First-principles data

Task: estimate the GGA-PBEsol result for lithium orthovanadate [I-42m].
Answer: magnetic moment 0.00 μB/formula unit

Task: estimate the r²SCAN+rVV10 result for RuAs [Pnma].
Answer: total spin moment 0.00 μB per formula unit

Q: What does HSE give for ZnInPS [Pca21]?
A: The net magnetic moment is 0.00 μB per formula unit.

Q: What does r²SCAN+rVV10 give for the calcium cerium germanide CaCeGe2 [Cmcm] (remark: the magnetic order is undecided)?
A: The magnetic moment is 1.49 μB/formula unit.

Task: estimate the r²SCAN result for GdPt2Cd7 intermetallic [Pmmm] (remark: the magnetic order is undecided).
Answer: magnetic moment 0.00 μB per formula unit

Q: What does r²SCAN give for Zr4TiCrN6 [C2/m] (remark: another spin order may be lower)?
A: The total spin moment is 2.02 μB per formula unit.

Q: What does LDA give for Mo8Si15As [P4mm]?
A: The total magnetic moment is 0.00 μB/formula unit.

Q: What does r²SCAN+rVV10 give for Ba4PdSb2 [I-42d]?
A: The magnetic moment is 0.00 μB per formula unit.

Task: estimate the GGA-PBEsol result for the niobium indium nitride Nb2In7N [R-3m].
Answer: magnetic moment per formula unit 0.00 μB

Task: estimate the HSE result for the potassium terbium oxide KTbO2 [R-3m] (remark: 4f moments left out).
Answer: total spin moment per formula unit 0.00 μB

Task: estimate the HSE result for Pt4Ni intermetallic [I4/m] (remark: doubtful: the run may have ended in a false, metastable or unconverged electronic or spin state).
Answer: net magnetic moment 2.68 μB per formula unit

Q: What does r²SCAN give for the lanthanum bismuth oxide La2Bi4O9 [P-1]?
A: The total magnetic moment per formula unit is 0.00 μB.

Q: What does r²SCAN give for AlTiO3 [R32]?
A: The total magnetic moment is 1.0 μB/formula unit.

Task: estimate the r²SCANh result for the zinc chromium titanium nitride Zn8CrTi7N16 [P1] (remark: the magnetic order is undecided).
Answer: total spin moment 2.00 μB per formula unit

Q: What does GGA-PBEsol give for TiNi8 [I4/mmm]?
A: The magnetic moment is 1.86 μB/formula unit.

Task: estimate the r²SCAN+D4 result for Sb2TeS6 [C2/m].
Answer: total magnetic moment per formula unit 0.00 μB